| compound | space group | case | method | remark | lattice thermal conductivity in its best direction at 300 K by the Boltzmann equation in r2SCAN+U [W/(m K)] | mean lattice thermal conductivity with one isotope of each element at 300 K by the Boltzmann equation in r2SCAN+U [W/(m K)] | lattice thermal conductivity along a at 300 K by the Boltzmann equation in r2SCAN+U [W/(m K)] | lattice thermal conductivity along b at 300 K by the Boltzmann equation in r2SCAN+U [W/(m K)] | lattice thermal conductivity along c at 300 K by the Boltzmann equation in r2SCAN+U [W/(m K)] |
|---|---|---|---|---|---|---|---|---|---|
| tetragonal Na2PbNiO4 | P4122 | temperature: 300 | r2SCAN+U | without scattering by spins | 5.60 | 4.64 | 4.14 | 4.14 | 5.60 |
| double perovskite Ba2NiMoO6 | - | temperature: 300, grain: 20 | r2SCAN+U | without scattering by spins | 6.56 | 6.67 | 6.56 | 6.56 | 6.56 |